First-principles data

Q: What does BLYP give for ScIrFeB2 [#119] (remark: another spin order may be lower)?
A: The net magnetisation per formula unit is 1.83 μB.